formula & symmetry & case & functional & result \\
\hline
AlNZr$_{2}$ & No. 194 & (11-20) slab & r²SCAN+rVV10 & surface energy γ 2.14 J m-2 \\
AlBN$_{2}$ & No. 115 & - & PET-OMAD-S (machine-learned potential) & Voigt–Reuss–Hill shear modulus 165.6 GPa; Hill-averaged Young's modulus 410.1 GPa; C$_{11}$ 538.5 GPa; C$_{12}$ 52.70 GPa; C$_{13}$ 168.9 GPa; C$_{33}$ 495.8 GPa \\
H$_{2}$Mg$_{4}$O$_{5}$ & No. 164 & freestanding sheet, layer count 1 & PET-OMAD-S+D3(BJ) (machine-learned potential) & cleavage energy E$_{cl}$ 0.94 J m-2 \\
Cl$_{6}$Li$_{2}$Se & No. 1 & - & DFT (LDA) & TD-DFT optical penetration depth δ$_{p}$ at λ = 30.4 nm 333.8 nm; TD-DFT optical penetration depth δ$_{p}$ at λ = 58.4 nm 10.9 nm; R(30.4 nm) from TDDFT 0.30 %; R(58.4 nm) from TDDFT 9.9 %; absorption length ratio L$_{abs}$(30.4 nm)/L$_{abs}$(58.4 nm) 30.7 \\
AlIn$_{2}$N$_{2}$Sb & No. 119 & - & DFT-r2SCAN & density of states within about 0.2 eV of the Fermi energy 0.273 states/eV per atom \\
CoNiSi$_{3}$V & No. 160 & (11-20) slab, t$_{film}$ = 7.6 Å & DFT-PBEsol & mean nearest-neighbor separation 2.275 Å; vertical distance between the film's topmost and bottommost nuclei 5.720 Å; min. internuclear distance 2.235 Å \\
MgO$_{2}$Zn & No. 160 & +0.75% axial strain in the [11-20] direction & PBE+D3 & atomic volume 12.3 A^3/atom \\
CsScO2 & P63/mmc & - & DFT-r2SCAN & formation energy per atom -2.80 eV per atom \\